Task: estimate the PBEsol result for SnS2 (Fd-3m).
Answer: volume of the unit cell (Z = 16) 1110 Å³ and volume per atom 23.13 Å³

Q: What does LDA give for eta′-Cu6Sn5?
A: The volume of the conventional unit cell is 738.8 Å³ and the number of formula units Z is 4.

Task: estimate the PBEsol result for BeCo3O4 (#121) (remark: not the ground state; doubtful).
Answer: unit cell volume 151.2 Å³, number of atoms in the cell 16 and volume per atom 9.447 Å³

Q: What does r2SCAN+U+rVV10 give for Fe9Si12B3O40NH8 (P1)?
A: The unit cell volume is 1015 Å³ and the number of atoms in the cell is 73.